{"compound": "cubic Ag1 Al5 Se8", "space_group": "F-43m", "method": "MS2", "conventional cell volume [Å³]": 1209, "number of atoms in the cell": 56}
{"compound": "HfNb3N6", "space_group": "P21/m", "method": "DFT-r2SCAN", "volume of the unit cell (20 atoms) [Å³]": 204.8, "volume per atom [Å³]": 10.24}
{"compound": "orthorhombic Hf3 N6 Nb1 Ti2", "space_group": "Amm2", "method": "PET-OMat-S (machine-learned potential)", "cell volume V [Å³]": 262.4, "number of formula units Z": 2, "volume per atom [Å³]": 10.94}
{"compound": "trigonal C2 Cs1 Pt1 Rb1", "space_group": "P3m1", "method": "DFT (LDA)", "unit cell volume (5 atoms) [Å³]": 129.0}